Simulation summary

| crystal | symmetry | system | theory | remark | result |
|---|---|---|---|---|---|
| FeCoP | No. 189 | - | r2SCAN meta-GGA | - | Fe 3d partial density of states at the Fermi level per eV per Fe atom 0.91; Co 3d partial density of states at the Fermi level per eV per Co atom 0.35; P 3p partial density of states at the Fermi level per eV per P atom 0.065 |
| MgSi2P2Cl2 | R3m | - | HSE06 hybrid DFT | - | computed band gap 1.83 eV |
| CaAl2Ge2 | P-3m1 | - | r2SCAN meta-GGA | - | plasma frequency 0.90 eV; r.m.s. Fermi speed 3.48 ×10⁵ m/s; ρ_0 × λ 226 ×10⁻¹⁶ Ω m²; lowest free-carrier plasma energy 0.56 eV; largest intraband plasma frequency 1.03 eV; product of bulk resistivity and mean free path (ρ_0λ) along the optimal axis 179 ×10⁻¹⁶ Ω m² |
| Ti₂WNi | No. 225 | +1.5% uniaxial strain along [001] | MACE-MPA-0 (machine-learned potential) | without LO-TO splitting | highest phonon wavenumber at q = 0 (without LO–TO splitting) 197 cm⁻¹ |
| Ta₂C(011̄1) on a CuInSe₂(103) substrate | - | - | r²SCAN+rVV10 | this method failed a lab check: work of separation | W_sep 2.22 J/m^2 |
| orthorhombic CuGeO₃ | - | - | BLYP | it relaxed far from the starting structure; of the electrons alone, at long wavelengths | index of refraction (n) 2.07; birefringence Δn 1.05 |
| Mg₂Pt₂Zn₃ | No. 12 | - | r2SCAN meta-GGA | - | average volume per atom 16.5 Å^3/atom |
| Y5ScN6 | C2/m | holes | HSE06+SOC | - | maximum power factor divided by relaxation time at 300 K 11 ×10¹⁰ W/(m K² s); maximum power factor divided by relaxation time at 600 K 34 ×10¹⁰ W/(m K² s); maximum power factor divided by relaxation time at 900 K 73 ×10¹⁰ W/(m K² s) |
| Ta₁₀TeSe₃ | No. 99 | - | r²SCAN+rVV10 | - | Ta 5d partial density of states at the Fermi level per eV per Ta atom 0.72; Te 5s partial density of states at the Fermi level per eV per Te atom 0.015; Te 5p partial density of states at the Fermi level per eV per Te atom 0.21; Se 4p partial density of states at the Fermi level per eV per Se atom 0.15 |
| Hf3RuGa3 | Cmcm | - | r2SCAN meta-GGA | - | optical absorption per unit volume of a small spherical particle in water between 400 and 700 nm 17 μm²/μm³; optical absorption per unit volume of a small spherical particle in water between 700 and 1350 nm 5.7 μm²/μm³ |
| Mg₁₄CrBi | No. 38 | - | r2SCAN meta-GGA | - | average volume per atom 22.5 Å^3/atom |
| SnIrSe₃ | No. 11 | - | r²SCAN+rVV10 | - | unscreened Drude plasma energy 1.76 eV; minimum unscreened plasma energy over polarizations 1.42 eV; first (lowest) plasmon energy 19.35 eV; threshold photon energy ħω_ib for interband absorption 0.32 eV; solar absorptance of an opaque sample 58 %; light transmittance τ_v of a 10 nm layer 33 % |
| TiIrAl₃ | No. 156 | - | HSE06 hybrid DFT | - | computed band gap 0.00 eV |
| Ra₂CrNbO₆ | No. 225 | - | r²SCAN+U | - | Curie–Weiss temperature -111 K |
| PrPd2Si2 | I4/mmm | - | r2SCAN meta-GGA | - | Pr 5d PDOS per atom integrated over occupied states 2.2; Pr 5d-band center vs. E_F (occupied states) -2.49 eV; Pd 4d PDOS per atom integrated over occupied states 9.3; Pd 4d-band center vs. E_F (occupied states) -3.72 eV; Si 3p PDOS per atom integrated over occupied states 2.9; Si 3p-band center vs. E_F (occupied states) -3.33 eV |
| glassy As₁₆In₈Te₇₆ | - | - | r²SCAN+rVV10 | a learned potential made the glass; this method failed its lab check; its conductivities tend to be low | thermal conductivity (Allen-Feldman, 100 K) 0.121 W m-1 K-1; thermal conductivity (Allen-Feldman, 150 K) 0.125 W m-1 K-1; thermal conductivity (Allen-Feldman, 200 K) 0.126 W m-1 K-1; thermal conductivity (Allen-Feldman, 250 K) 0.127 W m-1 K-1; thermal conductivity (Allen-Feldman, 400 K) 0.128 W m-1 K-1; thermal conductivity (Allen-Feldman, 500 K) 0.128 W m-1 K-1 |
| CaHfTeO₆ | No. 163 | - | r²SCAN shifted to the HSE06 gap | - | direct absorption onset at α = 1 μm⁻¹ 5.36 eV; computed excess of the optical onset over the energy gap 0.37 eV; direct absorption onset at α = 10 μm⁻¹ 5.90 eV; direct absorption coefficient at 589 nm 0.00 per μm; photovoltaic efficiency limit of a 0.5 μm film from direct optical transitions 0.0 % |
| BaSb2F12 | P-1 | electrons | r²SCAN+SOC | - | maximum power factor divided by relaxation time at 300 K 3.6 ×10¹⁰ W/(m K² s); maximum power factor divided by relaxation time at 600 K 9.5 ×10¹⁰ W/(m K² s); maximum power factor divided by relaxation time at 900 K 15 ×10¹⁰ W/(m K² s) |
| Hf₂AuGa₃ | No. 8 | - | r2SCAN meta-GGA | - | DOS at E_F 0.40 per eV per atom |
| MoS₂ | No. 194 | Zrᵢ migration, bulk 2H, charge state 0 | r2SCAN meta-GGA | In r2SCAN a form with the displaced host atom further from the guest, or the host further rearranged, lies up to 0.3 eV below the lowest compact form | 2D migration barrier in the (0 0 1) plane 1.06 eV; 3D migration energy E_m (upper bound) 2.38 eV |
| GaAlSe3 | Cc | - | r²SCAN+rVV10 | - | valence-band separation E_v1 − E_v2 0.13 eV |
| Tb3Cu4Ge4 | Immm | - | r2SCAN meta-GGA | - | Tb 5d PDOS per atom integrated over occupied states 2.3; Tb 5d-band center vs. E_F (occupied states) -2.73 eV; Cu 3d PDOS per atom integrated over occupied states 9.7; Cu 3d-band center vs. E_F (occupied states) -3.27 eV; Ge 4s PDOS per atom integrated over occupied states 1.4; Ge 4s-band center vs. E_F (occupied states) -8.94 eV |
| K₂CaHgBr₆ | No. 146 | - | HSE06 hybrid DFT | - | computed band gap 3.26 eV |
| Ba₂ScPuS₆ | No. 14 | - | r²SCAN+rVV10 | - | energy above the hull (EAH) 68 meV/atom; cohesive energy 5.16 eV atom⁻¹; volumetric mass density 4.92 g/cc; formation energy with SOC -2.102 eV atom⁻¹ |
| glassy Sc₀.₄O₀.₆ | - | point defect Si_Sc, mean over sites, Fermi level at the valence band's top, against Si and hcp Sc | r2SCAN meta-GGA | the same calculation in HSE06 failed its lab check; a learned potential made the glass | defect formation enthalpy in charge state +1 -0.04 eV; defect formation enthalpy in charge state 0 3.96 eV; defect formation enthalpy in charge state -1 7.74 eV |
| Ca₂Pt₃CuGa₄ | No. 115 | point defect Na_Ca, 1 in 8 | PET-MAD-S 1.6 (machine-learned potential) | - | energy of substitution 1.45 eV |
| Cs₂CuCmCl₆ | No. 225 | - | r²SCAN+rVV10 | - | magnitude of the Cm spin magnetic moment with spin-orbit coupling 6.46 μB |
| CsZn4BiAs2 | P4/mmm | - | TASK | - | computed band gap 0.36 eV |
| SnSi₃ | No. 59 | -2.25% biaxial strain in the (010) plane | DFT (PBEsol) | - | lowest zone-center optical phonon frequency (negative if imaginary) 66.57 cm⁻¹ |
| AlVO₄ | No. 63 | n-type conduction | r²SCAN+SOC | - | 900 K Seebeck coefficient when doped to 1e+18 carriers per cubic centimeter -900 μV K⁻¹; 900 K Seebeck coefficient when doped to 1e+19 carriers per cubic centimeter -702 μV K⁻¹; 900 K Seebeck coefficient when doped to 1e+20 carriers per cubic centimeter -503 μV K⁻¹; 900 K Seebeck coefficient when doped to 1e+21 carriers per cubic centimeter -304 μV K⁻¹ |
| Rh₂FeGa | No. 123 | - | r2SCAN meta-GGA | - | length of lattice vector a 4.232 Å; c-axis lattice parameter 2.995 Å; volumetric mass density 10.26 g/cc; mean nearest-neighbour (NN) spacing 2.592 Å; average distance from Rh to its 8 nearest neighbors 2.592 Å |
| Cd₈S₅Te₃ | No. 8 | point defect P_S (site 5 of 5), 1 in 10 | HSE06 hybrid DFT | doubtful: it includes the strain energy of another functional's geometry | energy of substitution 2.26 eV |